According to r²SCAN+rVV10, Co<sub>7</sub>Ag [#225] has a volume of 11.5 Å³ per atom.
According to r²SCAN+U, PtCrSbO6 [P42nm] (at 300 K) has a frequency below which heat is carried (50%) of 92 cm-1 and a frequency below which heat is carried (90%) of 166 cm-1.
According to LDA, CO<sub>2</sub> (carbon dioxide) [#62] has a mean electron effective mass of 1.07 electron masses.
At the r²SCAN with HSE06 band edges level, substitutional Sn on the In site in YMgInS<sub>4</sub> [#74] shows a transition level above valence band (+1/0) of 1.70 eV and a transition level below conduction band (+1/0) of 0.02 eV.
According to HSE06 with spin–orbit coupling, conduction electrons in SrLa<sub>4</sub>Al<sub>4</sub>TiO<sub>15</sub> [#65] has a Seebeck coefficient at 300 K (doping 1e+18 per cm³) of -668 μV/K, a Seebeck coefficient at 300 K (doping 1e+19 per cm³) of -470 μV/K, a Seebeck coefficient at 300 K (doping 1e+20 per cm³) of -274 μV/K and a Seebeck coefficient at 300 K (doping 1e+21 per cm³) of -94 μV/K.
According to r²SCAN, Na<sub>2</sub>TiSb<sub>2</sub>S<sub>6</sub> [#12] has a mean Bader charge (Na) of 0.87 e, a mean Bader charge (Ti) of 1.86 e, a mean Bader charge (Sb) of 1.35 e and a mean Bader charge (S) of -1.05 e.
At the r²SCAN level, ZrCo4Ge2 [P42/mnm] shows an elastic constant (C11) of 216 GPa, an elastic constant (C12) of 181 GPa, an elastic constant (C13) of 122 GPa, an elastic constant (C33) of 266 GPa, an elastic constant (C44) of 91.7 GPa and an elastic constant (C66) of 84.2 GPa.
At the r²SCAN level, filled skutterudite SrFe<sub>4</sub>Sb<sub>12</sub> shows a shear modulus of 52 GPa.
According to r²SCAN, Hf<sub>2</sub>Ni<sub>3</sub>CuGa<sub>2</sub> [#156] has an elastic constant (C11) of 290 GPa, an elastic constant (C12) of 123 GPa, an elastic constant (C13) of 95.9 GPa, an elastic constant (C33) of 290 GPa, an elastic constant (C44) of 78.5 GPa and an elastic constant (C14) of 1.3 GPa.
According to r²SCAN with spin–orbit coupling, HgReO<sub>4</sub> (mercurous perrhenate) [#14] has a valence spin splitting of 0.00 meV, a valence spin splitting coefficient α of 0.00 eV Å, a conduction spin splitting of 0.00 meV and a conduction spin splitting coefficient α of 0.00 eV Å.
According to r²SCAN+U, NiPd<sub>2</sub>F<sub>6</sub> [#14] has a density of 5.57 g/cm³ and an energy above competing phases of 55 meV/atom.
According to r²SCAN, Mg<sub>2</sub>NiIr<sub>3</sub>Sn<sub>4</sub> [#115] has a resistivity times mean free path along worst axis of 30.5 ×10⁻¹⁶ Ω m².
At the HSE06 level, HfMnAu6 [C2/m] (+3.6% uniaxial strain along [010], other dimensions held) shows a calculated band gap of 0.00 eV.
At the r²SCAN+rVV10 level, ScNi<sub>2</sub>(111) [Fd-3m] covered by Co(0001) [P6<sub>3</sub>/mmc] shows a work of separation of 4.43 J/m², a shortest distance across of 2.43 Å and a contact potential of 0.43 eV.
According to PBEsol, HfAg<sub>3</sub> [#129] (on the lattice of TiAg3) has a density of states within about 0.2 eV of the Fermi level of 0.419 states/eV per atom.
At the r²SCAN+rVV10 with HSE06 band edges level, AlN(10-10) [P6<sub>3</sub>mc] grown on BaHBr(001) [P4/nmm] shows a valence offset (film less substrate) of 0.0538 eV and a conduction offset (film less substrate) of 1.62 eV.